First-principles data

ScRhPtZn [F-43m]
functional: r2SCAN
electronic DOS in a window of about ±0.4 eV centered on the Fermi energy: 0.413 states/eV per atom

CaYAu2 [P4/mmm]
functional: r2SCAN
Ca-site V$_{zz}$: 0.86 ×10²¹ V/m²
(V$_{xx}$ − V$_{yy}$)/V$_{zz}$ at the Ca site: 0.00
unsigned quadrupole coupling constant (QCC) of Ca: 0.844 MHz
highest NQR transition frequency for Ca: 0.181 MHz
Y-site V$_{zz}$: -1.55 ×10²¹ V/m²
(V$_{xx}$ − V$_{yy}$)/V$_{zz}$ at the Y site: 0.00

ordered Sc$_{0.25}$Ga$_{0.75}$N [Cm], Ga$_\text{Sc}$ center, in the growth limit that most favours this defect
functional: r²SCAN with HSE06 band edges
remark: Its formation energy is below zero at every Fermi level, so either the crystal takes up this defect in bulk, or a competing phase that would limit it isn't listed
defect formation energy of the +2 charge state for E$_F$ at the valence band edge: -0.32 eV
defect formation energy of the +1 charge state for E$_F$ at the valence band edge: -1.26 eV
defect formation energy of the 0 charge state for E$_F$ at the valence band edge: -1.12 eV

zirconium niobium sulfide ZrNb$_3$S$_8$ [P$\bar{3}$m1]
functional: HSE06+D3(BJ)
remark: without LO-TO splitting
highest Γ-point phonon frequency: 416 1/cm

CuH [P63mc], (21-30) surface, ending in CuH over CuH, from the bulk band edges
functional: r2SCAN
surface electron affinity (EA): 3.8 eV

Sr$_3$P$_6$O$_6$N$_8$ [P$\bar{3}$], C$_\text{N}$ center, Wyckoff position 2d (1/3, 2/3, 0.58)
functional: r²SCAN with HSE06 band edges
remark: further charges may be stable
ZPL position for electron capture by a center of charge 0: 4.64 eV
average vibrational quantum for electron capture by a centre of charge 0: 94 meV
photoluminescence peak energy for radiative recombination of a conduction-band electron with the defect in charge state 0: 3.52 eV

La$_2$O$_4$ [Immm]
functional: HSE06
calculated E$_g$ (direct): 4.51 eV
calculated band gap including spin-orbit coupling: 4.52 eV

ScNi6In6 [Immm]
functional: r2SCAN
ρλ along the worst axis: 25.1 ×10⁻¹⁶ Ω m²
spin polarization of the current: 10 %

C$_{34}$H$_{24}$Cl$_2$O$_6$ [P$\bar{1}$]
functional: r²SCAN+rVV10 shifted to the HSE06 gap
direct absorption onset at α = 1 μm⁻¹: 3.38 eV
calculated blueshift of the absorption onset from the bandgap: 0.05 eV
direct absorption onset at α = 10 μm⁻¹: 3.39 eV
direct absorption coefficient at 589 nm: 0.00 per μm
ideal PCE at 0.5 μm absorber thickness (direct transitions only): 1.8 %

C$_5$H$_7$ClNO$_4$PZn [P2$_1$/c]
functional: r²SCAN+rVV10 shifted to the HSE06 gap
RI (long-wavelength limit): 1.68
clamped-ion dielectric permittivity ε(∞): 2.82
n(589 nm): 1.71
long-wavelength Δn: 0.182
Δn(589 nm): 0.196
reciprocal dispersive power: 35

CsBi3Se5 [Pnma]
functional: r²SCAN shifted to the HSE06 gap+SOC
calculated blueshift of the absorption onset from the bandgap: 0.11 eV
direct absorption onset at α = 10 μm⁻¹: 1.62 eV
direct absorption coefficient at 589 nm: 39 per μm
ideal PCE at 0.5 μm absorber thickness (direct transitions only): 26.9 %

potassium thallium molybdenum oxide KTl$_3$Mo$_2$O$_8$ [P$\bar{3}$m1]
functional: r2SCAN
energy spacing of the two uppermost valence bands: 0.93 eV

NbS$_2$F$_2$ [P$\bar{1}$]
functional: SevenNet-l3i5+D3(BJ) (machine-learned potential)
G$_{VRH}$: 19.48 GPa
VRH Young's modulus: 48.75 GPa
Hill-averaged Poisson ratio: 0.252

Au [Fm-3m]
functional: r2SCAN
DOS at the Fermi level (SOC included): 0.28 per eV per atom

Pt2Sn3 [P63/mmc]
functional: r²SCAN+SOC
electronic DOS in a window of about ±0.4 eV centered on the Fermi energy: 0.304 states/eV per atom

Mg$_2$SrAs$_2$O$_8$ [R$\bar{3}$]
functional: r2SCAN
harmonic mean of the directional hole effective masses: 2.984 m0